Calculated properties

Crystal & Symmetry & Case & Functional & Remark & Result & experiment \\
\hline
Sc₈Ti & I4/mmm, tetragonal & - & r²SCAN & - & E_above_hull 104 meV per atom; cohesive energy (E_coh) 4.00 eV/atom; density of states at the Fermi level 1.05 per eV per atom; unrenormalised electronic heat capacity coefficient 22.23 mJ/(mol K²); ρ 3.10 g/cm3 & - \\
Ba₄Mo₆O₁₉ & I23, cubic & - & r2SCAN, quasi-harmonic to first order, at constant pressure, with the electrons' part, if any & - & r2SCAN isobaric heat capacity at 300 K 566 J/(mol K) & - \\
HfTaW4 & F-43m & - & r²SCAN & - & E_above_hull 71 meV per atom; cohesive energy (E_coh) 7.77 eV/atom; density of states at the Fermi level 0.41 per eV per atom; unrenormalised electronic heat capacity coefficient 5.82 mJ/(mol K²); ρ 17.12 g/cm3; formation energy per atom including spin-orbit coupling -0.069 eV/atom & - \\
RuIr₂Co & Cm, monoclinic & (010) slab, 4.0 Å film & PBEsol+DMFT & - & electronic specific heat coefficient 37.036 mJ/(mol K²) & - \\
Al2Ge2O7 & C2/c & - & harmonic phonons in HSE06 (as a correction to r2SCAN's) & - & lattice vibrational entropy at 298 K from HSE06 harmonic phonons 166 J/(mol K); harmonic vibrational specific heat C_v at T = 298 K calculated with HSE06 183 J/(mol K); HSE06 ratio of the top to the bottom of the first phonon gap (1 if gapless) 1.09; ω_max(Γ) (HSE06, no LO-TO splitting) 992 cm^-1; HSE06 imaginary soft-mode frequency (most negative value, 0 if none) 0 cm^-1; minimum Γ-point optical mode frequency with the HSE06 hybrid functional (imaginary modes negative) 106 cm^-1 & - \\
LaSiF & Cmcm, orthorhombic & - & r²SCAN & - & E_above_hull 0.0 meV per atom; cohesive energy (E_coh) 5.60 eV/atom; density of states at the Fermi level 0.19 per eV per atom; unrenormalised electronic heat capacity coefficient 1.35 mJ/(mol K²); ρ 5.32 g/cm3 & - \\
Sr2La4Bi3O2 & I4/mmm & - & r2SCAN+rVV10 & - & E_above_hull 42 meV per atom; cohesive energy (E_coh) 4.98 eV/atom; density of states at the Fermi level 0.30 per eV per atom; unrenormalised electronic heat capacity coefficient 7.7 mJ/(mol K²); ρ 7.07 g/cm3; formation energy per atom including spin-orbit coupling -1.855 eV/atom & - \\
a-Ge₈Se₆₅Te₂₇ & - & - & r2SCAN+rVV10 & a learned potential made the glass & phonon contribution to the entropy at 300 K 5.47 k_B per atom; vibrational zero-point energy 22.8 meV per atom & - \\
HfTi₃N₂ & Amm2, orthorhombic & - & r²SCAN & - & E_above_hull 30 meV per atom; cohesive energy (E_coh) 6.40 eV/atom; density of states at the Fermi level 0.45 per eV per atom; unrenormalised electronic heat capacity coefficient 6.42 mJ/(mol K²); ρ 7.42 g/cm3; formation energy per atom including spin-orbit coupling -1.406 eV/atom & - \\
Ti₄FeRh & P4/mmm, tetragonal & - & r²SCAN & - & E_above_hull 41 meV per atom; cohesive energy (E_coh) 5.18 eV/atom; density of states at the Fermi level 0.71 per eV per atom; unrenormalised electronic heat capacity coefficient 10.02 mJ/(mol K²); ρ 6.60 g/cm3 & - \\
Fe₂Ir & Cmcm, orthorhombic & (001) slab, 10.1 Å film & PBEsol+DMFT & not the ground state & electronic specific heat coefficient 30.57 mJ/(mol K²) & - \\
TaNi₅Cu₂ & I4/mmm, tetragonal & - & r2SCAN, harmonic & - & upper edge divided by lower edge of the lowest-frequency gap in the r2SCAN phonon spectrum (set to 1 without a gap) 1; vibrational zero-point energy at the r²SCAN level 35.0 meV per atom; phonon entropy at 298 K calculated with r2SCAN 236.0 J/(mol K) & - \\
a-Ge₃₃Se₃₃Si₃₄ & - & - & r2SCAN+rVV10 & a learned potential made the glass & phonon contribution to the entropy at 300 K 3.82 k_B per atom; vibrational zero-point energy 39.6 meV per atom & - \\
HfV₂S₄Se₂ & P3̄m1, trigonal & - & PBEsol+DMFT & - & electronic specific heat coefficient 45.378 mJ/(mol K²) & - \\
Ni₅Au₂Sb & I4/mmm, tetragonal & - & PBEsol+DMFT & - & electronic specific heat coefficient 24.048 mJ/(mol K²) & - \\
V₄CoSe₈ & C2/m, monoclinic & - & PBEsol+DMFT & - & electronic specific heat coefficient 115.28 mJ/(mol K²) & - \\
BaAgZnAs2 & I-4m2 & - & r²SCAN & - & E_above_hull 90 meV per atom; cohesive energy (E_coh) 3.05 eV/atom; density of states at the Fermi level 0.39 per eV per atom; unrenormalised electronic heat capacity coefficient 4.65 mJ/(mol K²); ρ 6.54 g/cm3 & - \\
Hf₄InSn & Cmmm, orthorhombic & - & r²SCAN & - & E_above_hull 79 meV per atom; cohesive energy (E_coh) 5.41 eV/atom; density of states at the Fermi level 0.74 per eV per atom; unrenormalised electronic heat capacity coefficient 10.44 mJ/(mol K²); ρ 11.91 g/cm3; formation energy per atom including spin-orbit coupling -0.227 eV/atom & - \\
LiTcO4·3H2O & P63mc & - & r2SCAN+rVV10 & - & phonon contribution to the entropy (T = 50 K) 20 J/(mol K); phonon contribution to the entropy (T = 100 K) 66 J/(mol K); phonon contribution to the entropy (T = 200 K) 159 J/(mol K); phonon contribution to the entropy (T = 298 K) 237 J/(mol K); phonon contribution to the entropy (T = 600 K) 412 J/(mol K); phonon contribution to the entropy (T = 1000 K) 562 J/(mol K) & - \\
Sn₂ClF₃ & P2₁3, cubic & - & r²SCAN & - & heat capacity at 50 K and constant volume 52.8 J/(mol K); heat capacity at 100 K and constant volume 90.6 J/(mol K); heat capacity at 200 K and constant volume 125.4 J/(mol K); heat capacity at 298 K and constant volume 136.8 J/(mol K); heat capacity at 600 K and constant volume 146.4 J/(mol K); heat capacity at 1000 K and constant volume 148.2 J/(mol K) & - \\
Nb2NiB2 & Cmmm & - & r²SCAN & - & E_above_hull 77 meV per atom; cohesive energy (E_coh) 6.62 eV/atom; density of states at the Fermi level 0.49 per eV per atom; unrenormalised electronic heat capacity coefficient 5.70 mJ/(mol K²); ρ 7.84 g/cm3 & - \\
V₅S₄Se₆ & P3m1, trigonal & - & PBEsol+DMFT & - & electronic specific heat coefficient 45.13 mJ/(mol K²) & - \\
K(NH₃)₂NH₂ & C222₁, orthorhombic & - & r2SCAN+rVV10 & - & phonon contribution to the entropy (T = 50 K) 16 J/(mol K); phonon contribution to the entropy (T = 100 K) 53 J/(mol K); phonon contribution to the entropy (T = 200 K) 122 J/(mol K); phonon contribution to the entropy (T = 298 K) 176 J/(mol K); phonon contribution to the entropy (T = 600 K) 294 J/(mol K); phonon contribution to the entropy (T = 1000 K) 400 J/(mol K) & - \\
Ag₂Co₆CuIrAl₆ & I4mm, tetragonal & - & PBEsol+DMFT & - & electronic specific heat coefficient 244.8 mJ/(mol K²) & - \\
LuInN2 & I41/amd & - & PET-OMAD-S (machine-learned potential) & - & entropy at 298.15 K 96.48 J/(mol K) & - \\
ThSiS & I4/mmm & - & r²SCAN & - & E_above_hull 8 meV per atom; cohesive energy (E_coh) 6.02 eV/atom; density of states at the Fermi level 0.16 per eV per atom; unrenormalised electronic heat capacity coefficient 1.11 mJ/(mol K²); ρ 7.37 g/cm3; formation energy per atom including spin-orbit coupling -1.498 eV/atom & ThSiS (tetragonal, P4/nmm): density = 7.37 g/cm³ (powder, experimental density) \\
ZrTi & Pnma, orthorhombic & - & r²SCAN & - & E_above_hull 55 meV per atom; cohesive energy (E_coh) 5.13 eV/atom; density of states at the Fermi level 0.94 per eV per atom; unrenormalised electronic heat capacity coefficient 4.42 mJ/(mol K²); ρ 5.67 g/cm3 & - \\
ScZr₄Pd₅ & P4/mmm, tetragonal & - & r²SCAN & - & E_above_hull 83 meV per atom; cohesive energy (E_coh) 5.37 eV/atom; density of states at the Fermi level 0.88 per eV per atom; unrenormalised electronic heat capacity coefficient 20.7 mJ/(mol K²); ρ 8.49 g/cm3 & - \\
ZrRhZnIn & F4̄3m, cubic & (110) slab, 4.6 Å film & PBEsol+DMFT & - & electronic specific heat coefficient 9.556 mJ/(mol K²) & - \\
NbWCo8 & P4/m & - & PBEsol+DMFT & - & electronic specific heat coefficient 76.37 mJ/(mol K²) & - \\
Mn2Pd3Pt & Cmmm & - & r²SCAN & - & E_above_hull 27 meV per atom; cohesive energy (E_coh) 4.54 eV/atom; density of states at the Fermi level 0.35 per eV per atom; unrenormalised electronic heat capacity coefficient 4.98 mJ/(mol K²); ρ 11.61 g/cm3; formation energy per atom including spin-orbit coupling -0.459 eV/atom & - \\
FeSn2 with Ag on 4 of 8 Fe sites and Sb on 8 of 16 Sn sites & - & - & r²SCAN & it fails the test of stability & ΔV/V on formation from the elements -8.98 %; enthalpy of formation from the elements 0.122 eV/atom; energy relative to competing phases 0.15 eV/atom & - \\